First-principles data

- orthorhombic Sm2PdO4 (Cmce): r²SCAN unit cell volume 390.6 Å³, number of atoms in the cell 28
- Cs2NbBr2I4 (C2/m): PET-OMat-S (machine-learned potential) volume of the conventional unit cell (18 atoms) 807.8 Å³
- hexagonal Fe2SeTe (P-6m2): PET-OMat-S (machine-learned potential) cell volume V 72.23 Å³, number of formula units Z 1
- monoclinic C8H8CuN6O4 (P21/c): r2SCAN+rVV10 unit cell volume (Z = 2) 530.3 Å³, volume per atom 9.820 Å³
- tetragonal Ba3PbS4 (P4/mmm): r²SCAN unit cell volume 252.4 Å³, number of formula units Z 1, volume per atom 31.54 Å³
- tetragonal RaZnAm2S5 (I4/mcm): r²SCAN unit cell volume 844.9 Å³, number of atoms in the cell 36
- monoclinic silica (SiO2) (C2/c): PBE0 unit cell volume (84 atoms) 954.2 Å³
- monoclinic TiSCl (C2/m): r2SCAN+rVV10 cell volume (12 atoms) 242.9 Å³, volume per atom 20.24 Å³
- tetragonal La4Sb2O (I4/mmm): r2SCAN+rVV10 volume of the unit cell 402.8 Å³, number of formula units Z 2
- chalcopyrite ZnGeAs2 (I-42d): SOGGA11 volume of the conventional unit cell (16 atoms) 362.5 Å³, volume per atom 22.66 Å³
- orthorhombic TlAuCl2 (Pnma): r2SCAN+rVV10 unit cell volume (Z = 4) 427.4 Å³
- monoclinic Ni3Te2 (P21/m): r²SCAN cell volume 173.3 Å³, number of formula units Z 2
- rhombohedral Co2Ni3Si10 (R-3m): GFN1-xTB (tight binding) cell volume V (hexagonal axes) 644.6 Å³, number of atoms in the cell 45
- Nb3MnP4 (P-6m2): r2SCAN+rVV10 cell volume (Z = 2) 247.2 Å³
- hexagonal NaAl2P (P6222): PET-OMat-S (machine-learned potential) (remark: doubtful: it relaxed to a cell whose proportions differ from the given one's by over 8%) unit cell volume (Z = 3) 255.1 Å³, volume per atom 21.26 Å³
- trigonal Sr6Pt2Au (P-31m): r²SCAN conventional cell volume (9 atoms) 351.2 Å³, volume per atom 39.02 Å³